Simulation summary

Formula, Symmetry, System, experiment, Functional, Remark, Electron effective mass [m_0]
K14In4O13, P21/c, -, -, r2SCAN, -, 0.44
Zn4SeS3, R3m, -, -, r2SCAN, -, 0.19
TaO₂I, Cmcm, -, -, r2SCAN+rVV10, -, 0.49
C₆H₄CrErNO₆, P2₁2₁2₁, -, -, r2SCAN+rVV10, -, 13.00
CuRb₂BrCl₂I, Amm2, -, -, r2SCAN, not the ground state; doubtful, 1.01
CsGd(NH2)4, Cc, -, -, r2SCAN, -, 0.48
rubidium tellurate, Ama2, -, -, r2SCAN, -, 0.65
Zn₂Hg₂BeSe₅, I4̄m2, -, -, HSEsol, -, 0.11
W₂TbLiO₈, P2/c, -, -, r2SCAN, -, 5.30
C₁₁H₁₇NS₃, P1, -, -, HISS, doubtful, 4.83
CuBi₃SrS₆, Pmc2₁, -, -, r2SCAN, -, 0.44
Mo₂InO₇F, P2/c, -, -, r2SCAN, -, 0.95
In2Sc3GaN6, Pm, -, -, LAK, -, 0.28
Bi₆SeO₁₂, R3̄, -, -, r2SCAN, -, 1.20
bismuth orthoborate, R3m, -, -, r2SCAN, -, 0.54
SbB₃O₆, C2, -, -, r2SCAN, -, 0.91
vanadium difluoride, P4₂/mnm, -, -, r2SCAN+U, -, 0.58
lithium gallium nitride, Ia3̄, (110) in-plane biaxial strain of -1%, -, HSE06, -, 0.36
cadmium silicon diphosphide, I4̄2d, uniaxial strain ∥ [110]: -2.4%, -, LDA, -, 0.33
In2Se3, P-3m1, -, In2Se3 (phase not stated): electron mass = 0.24 m_e, r2SCAN+rVV10, -, 0.25
Cs2TiI3Cl3, Fmm2, -, -, LDA, doubtful, 1.85
K₅H₄F, C2/m, -, -, PBEsol, doubtful, 0.66
K6HgSe4, P63mc, -, -, r2SCAN+rVV10, -, 0.33
schuetteite (trimercury dioxide sulfate), P3₁21, -, -, r2SCAN+rVV10, -, 0.36
TlLi₂NaI₄, I4̄2m, -, -, r2SCAN+rVV10, -, 0.90
Ra2CuO2Cl, R-3m, -, -, r2SCAN+rVV10, -, 0.59
Cd₃Na₂Si₃O₁₀, C2/c, -, -, r2SCAN, -, 0.43
RhTiAs, F4̄3m, -, -, r2SCAN, -, 0.62
In5AlP5As, P3m1, -, -, SCAN, -, 0.08
CoLaH₆, R3̄m, -, -, r2SCAN, -, 0.76
Al₄P₃As, R3m, -, -, OFR2, -, 0.33
Cs₃TeO₄Cl, P4̄3m, -, -, PBEsol, -, 0.70